{"formula": "Pt2Si3", "sg": "No. 194", "xc": "r2SCAN", "optical dielectric constant (imaginary part, 633 nm)": 12}
{"formula": "TiVB4", "sg": "No. 71", "xc": "r2SCAN", "mean Bader atomic volume of titanium [Å^3]": 8.0, "mean Bader atomic volume of vanadium [Å^3]": 8.3, "mean Bader atomic volume of boron [Å^3]": 8.1}
{"formula": "C8H13NO6", "sg": "P21", "xc": "r2SCAN+rVV10", "electron band mass [m_e]": 25.00}
{"formula": "ordered ZnS0.4Se0.2Te0.4", "sg": "No. 160", "xc": "LDA", "remark": "doubtful: the gap is so narrow that the bands may be crossed or inverted", "calculated E_g (direct) [eV]": 0.141}
{"formula": "RhNiP", "sg": "No. 129", "case": "Al substitutional on Ni, 1 in 8", "xc": "AM05", "DOS near E_F (about ±0.4 eV) [states/eV per atom]": 0.343}
{"formula": "Ba2Ca2PBiO", "sg": "No. 107", "xc": "HSE06", "calculated maximum gap around the Fermi energy [eV]": 0.909, "calculated gap between the highest occupied and lowest unoccupied levels [eV]": 0.909}
{"formula": "TiMoSi2C4", "sg": "No. 156", "case": "neutral C-on-Si antisite (site 2 of 2), 32-atom cell, from the pure elements", "xc": "vdW-DF3-opt1", "defect formation energy [eV]": 4.05}
{"formula": "RhCdIn", "sg": "No. 74", "xc": "PBEsol", "V/N [Å3/atom]": 20.5}
{"formula": "CaNi2SiAs", "sg": "No. 107", "xc": "r2SCAN", "V/N [Å3/atom]": 15.6}
{"formula": "LaCuAl3", "sg": "No. 107", "case": "(101) surface plane, top layer La, then Al and Al", "xc": "r2SCAN", "WF [eV]": 2.24}
{"formula": "Pb3Zn3WO6(PO4)2", "sg": "No. 150", "xc": "r2SCAN", "ordinary refractive index": 2.019, "refractive index for light polarized along the c axis": 1.980}
{"formula": "Li3MnBr6", "sg": "No. 14", "xc": "r2SCAN+U+rVV10", "V/N [Å3/atom]": 23.9}
{"formula": "TlFe(SO4)2", "sg": "No. 148", "xc": "r2SCAN+U", "V_zz at the Tl nucleus [×10²¹ V/m²]": 7.90, "(V_xx − V_yy)/V_zz at the Tl site": 0.00, "V_zz at the Fe nucleus [×10²¹ V/m²]": -0.27, "(V_xx − V_yy)/V_zz at the Fe site": 0.24, "V_zz at the S nucleus [×10²¹ V/m²]": -2.77, "(V_xx − V_yy)/V_zz at the S site": 0.00}
{"formula": "KBeGaCl4", "sg": "P21/m", "xc": "r2SCAN+rVV10", "energy above the hull (EAH) [meV per atom]": 65, "cohesive energy [eV per atom]": 3.51, "D_calc [g/cm^3]": 2.51}
{"formula": "Nb2W3Al", "sg": "No. 166", "case": "on the lattice of Nb2V3Al", "xc": "PBEsol", "DOS near E_F (about ±0.2 eV) [states/eV per atom]": 0.460, "ω_p (basal plane) [eV]": 5.122, "directionally averaged resistivity–mean free path product [10⁻¹⁶ Ω m²]": 11.24, "in-plane ρλ product [10⁻¹⁶ Ω m²]": 10.59, "out-of-plane (c-axis) ρλ product [10⁻¹⁶ Ω m²]": 12.81}
{"formula": "FeB-type YPt", "sg": "No. 62", "case": "(001) surface plane, top layer YPt, then YPt", "xc": "r2SCAN", "mean of the two principal surface stresses (tension positive) [N/m]": 1.6}